| crystal | symmetry | method | isotropic Eliashberg T_c [K] |
|---|---|---|---|
| intermetallic LiNbRu2 | Fm-3m, no. 225 | isotropic Eliashberg theory in PBEsol | 7.2 |
| intermetallic HfMoRe | Imma, no. 74 | isotropic Eliashberg theory in PBEsol | 4.1 |